{"compound": "L12 PtCu₃", "method": "PBEsol+SOC", "critical temperature T_c (Coulomb pseudopotential μ* = 0.10) [K]": 0.00, "critical temperature T_c (Coulomb pseudopotential μ* = 0.16) [K]": 0.00}
{"compound": "intermetallic Rh₃Zn₂Sn", "space_group": "P3̄m1", "method": "r2SCAN", "critical temperature T_c (Coulomb pseudopotential μ* = 0.10) [K]": 0.00, "critical temperature T_c (Coulomb pseudopotential μ* = 0.16) [K]": 0.00}
{"compound": "Sr₂PdAuAs₂ (strontium palladium gold arsenide)", "space_group": "P6̄m2", "method": "r2SCAN", "critical temperature T_c (Coulomb pseudopotential μ* = 0.10) [K]": 0.00, "critical temperature T_c (Coulomb pseudopotential μ* = 0.16) [K]": 0.00}
{"compound": "intermetallic La₂RhIn₈", "space_group": "P4/mmm", "method": "r2SCAN", "critical temperature T_c (Coulomb pseudopotential μ* = 0.10) [K]": 0.21, "critical temperature T_c (Coulomb pseudopotential μ* = 0.16) [K]": 0.00}